{"compound": "triclinic BaAg2SnTeS3", "space_group": "P1", "system": "mobile electrons", "method": "r2SCAN+SOC", "remark": "The undoped crystal's own electrons and holes change the coefficient by 10 μV/K or more up to 10¹⁸ per cm³ at 900 K, and the second set's often at heavier doping and lower temperature too. Those values hang on the gap, and on giving electrons and holes the same relaxation time. r2SCAN usually makes a gap too narrow. HSE06 gives these bands a gap of 1.31 eV", "peak relaxation-time-normalized power factor at 300 K [×10¹⁰ W/(m K² s)]": 9.7, "peak relaxation-time-normalized power factor at 600 K [×10¹⁰ W/(m K² s)]": 22, "peak relaxation-time-normalized power factor at 900 K [×10¹⁰ W/(m K² s)]": 28}